First-principles data

When NaYSe2 [R-3m] is calculated with LDA, the cell volume V (hexagonal axes, Z = 3) is 288.0 Å³.

We ran r2SCAN on Ba5Rh2Zn5 [C2/m] and found that its cell volume V (Z = 2) is 742.1 Å³.

When Ag3SF [R3c] is calculated with r2SCAN, the cell volume V (hexagonal axes) is 551.4 Å³ and the number of formula units Z is 6.

We ran PBEsol on Hf3ZrAu4In2 [Amm2] and found that its cell volume V is 783.4 Å³ and its number of formula units Z is 4.

When intermetallic CuNiSn4 [R-3m] is calculated with SevenNet-l3i5 (machine-learned potential), the cell volume V (hexagonal axes) is 395.6 Å³ and the number of atoms in the cell is 18.

When Hg5Se2Te3 [R3m] is calculated with LDA, the cell volume V (hexagonal axes) is 913.9 Å³, the number of formula units Z is 3 and the volume per atom is 30.46 Å³.

When As2AlB3N6 [P3m1] is calculated with rev-vdW-DF2, the cell volume V is 129.6 Å³ and the number of atoms in the cell is 12.

When C4S6 [P21/c] is calculated with PET-OMAD-S+D3(BJ) (machine-learned potential), the cell volume V (Z = 4) is 653.1 Å³.

When Rh5Ge3 (rhodium germanide) [Pbam] is calculated with r2SCAN, the cell volume V is 226.9 Å³ and the number of atoms in the cell is 16.

We ran r2SCAN on K4Mg2TiNiAs4 [I222] and found that its cell volume V is 596.6 Å³, its number of atoms in the cell is 24 and its volume per atom is 24.86 Å³.

When norsethite-type barium manganese carbonate [R-3m] is calculated with r2SCAN, the cell volume V (hexagonal axes) is 383.4 Å³, the number of atoms in the cell is 30 and the volume per atom is 12.78 Å³.

When Cs2TlCl5 (cesium thallium chloride) [I4mm] is calculated with PBEsol, the cell volume V (Z = 2) is 572.0 Å³.

When GeCl2F3I [Cmce] is calculated with r²SCAN+D3(BJ), the cell volume V (56 atoms) is 1284 Å³.

When intermetallic Ta4CoFe3 [P4/mmm] is calculated with r2SCAN, the cell volume V (8 atoms) is 115.0 Å³ and the volume per atom is 14.37 Å³.

We ran r2SCAN on TiTe5 [Cmmm] and found that its cell volume V (12 atoms) is 360.4 Å³ and its volume per atom is 30.04 Å³.

When diamond cubic Si [Fd-3m] is calculated with PBEsol, the cell volume V (8 atoms) is 161.0 Å³.

When pyrochlore neodymium zirconate is calculated with HSE06, the cell volume V (Z = 8) is 1220 Å³ and the volume per atom is 13.86 Å³.

When HfNbSe4 (hafnium niobium selenide) [P-3m1] is calculated with vdW-DF3-opt2, the cell volume V (Z = 2) is 276.0 Å³.

When C15H8O2NF3 [Cc] is calculated with HSE06+D3, the cell volume V is 1220 Å³ and the number of atoms in the cell is 116.

When UNI [P4/nmm] is calculated with SevenNet-l3i5 (machine-learned potential), the cell volume V is 156.2 Å³ and the number of formula units Z is 2.

We ran r²SCAN+D3(BJ)-ATM on Ag2ScF5 (silver scandium fluoride) [Immm] and found that its cell volume V (Z = 2) is 228.0 Å³.

When Ba2TiSnO6 (barium titanium tin oxide) [Amm2] is calculated with rigid-ion Morse (force field) (remark: doubtful), the cell volume V (20 atoms) is 268.8 Å³.

We ran r2SCAN on intermetallic NiFe [Cmmm] and found that its cell volume V (12 atoms) is 134.7 Å³.

We ran PBEsol on Al3GaO6 (aluminum gallium oxide) [R3] and found that its cell volume V (hexagonal axes) is 265.4 Å³ and its number of formula units Z is 3.

We ran r²SCAN+rVV10 on TaSn2PtTe8 (tantalum tin platinum telluride) [P3m1] and found that its cell volume V (Z = 1) is 354.2 Å³.

We ran MACE-MPA-0 (machine-learned potential) on La2ScGaO6 (lanthanum scandium gallium oxide) [P4/mmm] and found that its cell volume V is 127.4 Å³, its number of formula units Z is 1 and its volume per atom is 12.74 Å³.

We ran PBE0 on Ni6V2O9 (nickel vanadium oxide) [P-31m] and found that its cell volume V is 163.0 Å³ and its number of atoms in the cell is 17.

We ran mBEEF on CuAl2-type Ta2Ni [I4/mcm] and found that its cell volume V (12 atoms) is 179.8 Å³.

We ran MACE-MPA-0 (machine-learned potential) on Mg2Cd3S2Te3 [R3m] and found that its cell volume V (hexagonal axes) is 942.3 Å³ and its number of formula units Z is 3.

When AlGa3SiO8 [Cm] is calculated with r2SCAN, the cell volume V (Z = 2) is 264.1 Å³.

We ran SG4 on AuAlS2 (gold aluminum sulfide) [I4/mcm] and found that its cell volume V (Z = 4) is 295.5 Å³.

We ran LDA on CuInSi (copper indium silicide) [I4mm] and found that its cell volume V (6 atoms) is 98.22 Å³.